DFT results

* zinc-blende AlP in F-43m, -1% [111] uniaxial strain: PBEsol longitudinal sound velocity vl (polycrystalline) 7.958 km/s, polycrystalline transverse sound velocity 4.410 km/s, elastic-constant Debye temperature TD 535.9 K; vs experiment: unstrained AlP (F-43m): Debye temperature 687 K (300 K)